Computed values

Compound	Symmetry	Case	Method	Result
C5H10Cl2CuN4	P-1, no. 2	-	r2SCAN+rVV10 shifted to the HSE06 gap	RI at 589 nm (21° from the c axis) 1.55; refractive index for 589 nm light polarised at an angle of 33° to the b-axis 1.73; real part of the refractive index at 589 nm with the electric field 30° off the a axis 1.78
K3GdV2O8	P21/m, no. 11	-	r2SCAN	constant-volume specific heat capacity at 298 K 0.546 J/(g K)
ScGeMoO6	P42nm, no. 102	at 600 K	r2SCAN+U	lattice thermal conductivity along the a axis within a single 100 nm grain 4.6 W/(m K); lattice thermal conductivity along the b axis within a single 100 nm grain 4.6 W/(m K); lattice thermal conductivity along the c axis within a single 100 nm grain 4.5 W/(m K)
EuRhSi3	I4mm, no. 107	-	PBEsol	300 K current-weighted mean free path of conduction electrons 8.9 nm; magnitude of the current spin polarization 0.0 %
Ba2RhSb	Amm2, no. 38	-	r2SCAN+rVV10	unscreened plasma frequency 1.78 eV; Fermi velocity vF (rms) 3.93 ×10⁵ m/s; resistivity–mean free path product (ρλ) 66.7 ×10⁻¹⁶ Ω m²; lowest plasma frequency ωp 1.08 eV; ħω_p (max) 2.60 eV; figure of merit ρλ along the optimal transport axis 36.3 ×10⁻¹⁶ Ω m²
In3GaP4	P-43m	Mg on In's site, in the growth that favours it most	r2SCAN with HSE06 band edges	formation energy with the Fermi level at midgap 0.47 eV
γ-Ba4Ta2O9	P63/m, no. 176	-	r2SCAN	Pugh's ductility index (B/G) 2.38; compressional wave velocity 4.42 km/s; transverse sound velocity 2.30 km/s; Debye velocity 2.57 km/s; Debye temperature (ΘD) 293 K; minimal lattice thermal conductivity (k_min) 0.74 W/(m K)
CH3CsN2O	P212121, no. 19	-	r2SCAN+rVV10	principal EFG component Vzz at the Cs site 8.26 ×10²¹ V/m²; EFG asymmetry parameter η at the Cs site 0.51; unsigned quadrupole coupling constant (QCC) of Cs 0.685 MHz; maximum cesium nuclear quadrupole resonance (NQR) frequency 0.143 MHz; principal EFG component Vzz at the C site 2.93 ×10²¹ V/m²; EFG asymmetry parameter η at the C site 0.62
SrCu4AsP2	P4/mmm, no. 123	-	r2SCAN	G 45.0 GPa; Young's modulus 117 GPa; Poisson coefficient 0.30; density ρ 6.22 g/cm^3; bulk modulus (K) 98.5 GPa; elastic anisotropy index Aᵁ 0.58
Ba2LaF8	Immm	-	r2SCAN	TC 20 K; magnetic ordering temperature in the mean-field approximation 75 K; paramagnetic Curie–Weiss temperature 75 K; bandwidth of spin-wave excitations 148 meV
Cd2PtO4	Cmmm	-	PBEsol	Debye temperature (elastic) 319.8 K
Zn2Ga12Al5	C2/m, no. 12	-	r2SCAN	Zn 3d PDOS at EF (states/eV/Zn atom) 0.014; Ga 4s PDOS at EF (states/eV/Ga atom) 0.10; Ga 4p PDOS at EF (states/eV/Ga atom) 0.26; Al 3p PDOS at EF (states/eV/Al atom) 0.23
Ba2Au3	R-3m, no. 166	-	HSE06	electronic density of states near the Fermi level (within about 0.2 eV) 0.468 states/eV per atom; polycrystalline shear modulus in the Voigt-Reuss-Hill approximation 13.98 GPa; E_VRH 36.82 GPa; elastic stiffness c11 61.11 GPa; elastic stiffness c12 35.72 GPa; elastic stiffness c13 23.01 GPa
C2H2KN9	P21/c, no. 14	-	r2SCAN+rVV10	atomic volume 11.5 Å³/atom
Zn2OS	I-42d	N on O's site, in the growth that favours it most	r2SCAN with HSE06 band edges	charge-state +1 formation energy (EF at the VB maximum) 2.25 eV; charge-state 0 formation energy (EF at the VB maximum) 2.16 eV; charge-state -1 formation energy (EF at the VB maximum) 3.18 eV
Cu2GaAl3(100)	P-4m2, no. 115	terminated by CuAl2 over CuGaAl	r2SCAN	WF 4.59 eV
Ca3MgAl6O12	R3m	-	r2SCAN	compression modulus 55 GPa
Na2Ca3Al2F14	I213, no. 199	-	r2SCAN	formation energy from the elements -3.89 eV atom⁻¹
Zn2Mo3O8	P63mc	at 300 K	r2SCAN+U	lattice component of thermal conductivity (κl) 10 W/(m K); lattice thermal conductivity without isotope scattering 10 W/(m K); lattice thermal conductivity at a crystallite size of 100 nm 5.5 W/(m K); phononic thermal diffusivity 3.6 mm²/s; constant-volume heat capacity 2.79 MJ/(m³ K); heat-capacity-weighted mean anharmonic linewidth relative to frequency (%) 1.3
Cu8SnS8	P-4m2, no. 115	-	r2SCAN	elastic constant C11 127 GPa; elastic constant C12 53.3 GPa; elastic constant C13 72.7 GPa; elastic constant C33 111 GPa; elastic constant C44 36.9 GPa; elastic constant C66 15.3 GPa
WFeRuIr	Pmmm, no. 47	-	r2SCAN	unsigned quadrupole coupling constant (QCC) of Ru 53.7 MHz; maximum ruthenium nuclear quadrupole resonance (NQR) frequency 16.0 MHz
Ima2 Ba2In2O5(100) on Amm2 BaTiO3(010)	-	-	r2SCAN+rVV10 with HSE06 band edges	hole barrier from Ba2In2O5 into BaTiO3 1.68 eV; electron barrier from BaTiO3 into Ba2In2O5 0.35 eV
TbCoSi3	I4mm, no. 107	-	r2SCAN	bulk resistivity at room temperature 22.0 uOhm cm
SrLa3Mn3CrO12	R3, no. 146	-	r2SCAN+U	VBM offset between the two spin channels 0.80 eV; energy of the other spin channel's band edge above the conduction band minimum 1.57 eV